Formula; Symmetry; Theory; Remark; Seebeck coefficient along c at zero doping and T = 300 K [μV K⁻¹]; Seebeck coefficient along c at zero doping and T = 600 K [μV K⁻¹]; Seebeck coefficient along c at zero doping and T = 900 K [μV K⁻¹]
TiRhAs; Pnma; r²SCAN with spin–orbit coupling; The undoped crystal's own electrons and holes change the coefficient by 10 μV/K or more up to 10²¹ per cm³ at 300 K, up to 10²¹ at 600 K and up to 10²¹ at 900 K, and the second set's often at heavier doping and lower temperature too. Those values hang on the overlap, and on giving electrons and holes the same relaxation time. r2SCAN can close a real gap. HSE06 gives these bands no gap; 37; 19; 8